{"formula": "ScAu2", "sg": "I4/mmm, no. 139", "xc": "PBEsol with spin–orbit coupling", "plasma energy [eV]": 4.4, "root mean square Fermi speed [×10⁶ m/s]": 0.62, "states of both spins at Fermi level [per eV per atom]": 0.35, "electron phonon coupling lambda": 0.18, "transport electron phonon coupling": 0.19, "phonon energy below which half of the transport coupling lies [meV]": 11}
{"formula": "orthorhombic As2O5 (101) deposited on rhombohedral Al2O3 (0001)", "xc": "r2SCAN+rVV10", "work of separation [J/m²]": 1.62, "shortest distance across [Å]": 1.75, "interface dipole [eV]": 0.808}
{"formula": "YScPt2Ga4", "sg": "Amm2, no. 38", "xc": "DFT (r2SCAN)", "permittivity at 633 nm (ε1)": 1.4, "permittivity at 633 nm (ε2)": 23}
{"formula": "InGaF6", "sg": "R-3", "xc": "DFT (r2SCAN)", "vibrational free energy (50 K) [meV/atom]": 54, "vibrational free energy (100 K) [meV/atom]": 52, "vibrational free energy (200 K) [meV/atom]": 40, "vibrational free energy (298 K) [meV/atom]": 20, "vibrational free energy (600 K) [meV/atom]": -81, "vibrational free energy (1000 K) [meV/atom]": -271}
{"formula": "Pd6GaAl", "sg": "P4/mmm", "xc": "DFT (r2SCAN)", "nearest neighbours (Pd–Al) [Å]": 2.73, "nearest neighbours (Pd–Pd) [Å]": 2.73, "nearest neighbours (Pd–Ga) [Å]": 2.74}
{"formula": "HgMg3Te2Se2", "sg": "Cmm2", "xc": "MACE-MPA-0 (machine-learned potential)", "formation energy [eV per atom]": -0.84}
{"formula": "Zr2NiGeSi", "sg": "C2/m", "xc": "DFT (r2SCAN)", "lattice constant a [Å]": 9.883, "lattice constant b [Å]": 3.906, "lattice constant c [Å]": 9.618, "density [g/cm³]": 6.928, "mean distance to the nearest neighbour [Å]": 2.499, "β of the conventional cell [°]": 118.0}
{"formula": "SrCaY2In4", "sg": "R-3m, no. 166", "xc": "DFT (r2SCAN)", "unscreened plasma energy of free electrons [eV]": 4.69, "lowest plasmon [eV]": 11.74, "plasmonic quality −ε1/ε2 at 633 nm": 0.01, "sunlight absorbed by an opaque piece [%]": 40, "daylight through a 10 nm film [%]": 18, "width of hyperbolic range [eV]": 0.00}
{"formula": "InGaAl2N4", "sg": "Pmm2, no. 25", "xc": "GAM", "calculated band gap [eV]": 1.74}
{"formula": "BaCaAuGa", "sg": "R3m", "xc": "DFT-PBEsol", "bulk modulus [GPa]": 21}
{"formula": "alpha'-Sr2SiO4", "sg": "Pnma, no. 62", "case": "silicon 2p core state, reference: silicon, in space group 227", "xc": "DFT (r2SCAN)", "binding energy from the valence band top [eV]": 98.69, "binding energy shift [eV]": -0.10, "initial state part of the shift [eV]": -2.25, "screening part of the shift [eV]": 2.15}
{"formula": "DyOs2SiC", "sg": "Cmcm", "xc": "DFT (r2SCAN)", "formation energy [eV per atom]": -0.61}
{"formula": "Nb4N5–Si (110) interface", "xc": "DFT (r2SCAN)", "interface energy [J/m²]": 0.87}
{"formula": "C8H16Cl2O4Pu", "sg": "P-1, no. 2", "xc": "r2SCAN+rVV10 shifted to the HSE06 gap", "refractive index at long wavelengths": 1.69, "electronic permittivity": 2.87, "refractive index at 589 nm": 1.75, "birefringence at long wavelengths": 0.058, "birefringence at 589 nm": 0.074, "onset of direct absorption at 1 per μm [eV]": 2.75}
{"formula": "LiInSe2", "sg": "R-3m, no. 166", "xc": "PBEsol+D3", "formation energy [eV per atom]": -0.92}
{"formula": "SrSc2IrO6", "sg": "Pnma", "xc": "DFT (r2SCAN)", "largest atomic moment [μB]": 0.48, "magnetisation [T]": 0.00, "lead of parallel spins over the best other order [meV per magnetic atom]": -2}